Computed values

According to r²SCAN, NiCuAu (space group Cmcm) has a Ni 3d projected DOS at the Fermi level (states/eV per Ni atom) of 1.05, a Cu 3d projected DOS at the Fermi level (states/eV per Cu atom) of 0.13 and an Au 5d projected DOS at the Fermi level (states/eV per Au atom) of 0.14.